Simulation summary

When Mg1 Rb2 S4 Sn1 (I$\bar{4}$) is calculated with r2SCAN+rVV10, the zz component of the Mg electric-field-gradient tensor in its principal axis system is 1.93 ×10²¹ V/m², the magnesium electric field gradient (EFG) asymmetry parameter is 0.00, the abs(C$_{Q}$) for Mg is 9.27 MHz, the highest Mg NQR frequency is 2.78 MHz, the zz component of the Sn electric-field-gradient tensor in its principal axis system is 5.87 ×10²¹ V/m² and the tin electric field gradient (EFG) asymmetry parameter is 0.00.